First-principles data

| Formula | Symmetry | System | Functional | Remark | net spin magnetization integrated over the cell [μB] | Maximum local spin moment [μB] |
|---|---|---|---|---|---|---|
| K₃YbV₂O₈ | P3̄m1 | neutral Va(K) (20-fold site), supercell size: 28 atoms | LDA+U | doubtful: the moment doesn't fit the electron count, so bands are partly filled on this k-mesh | 0.668 | 0.824 |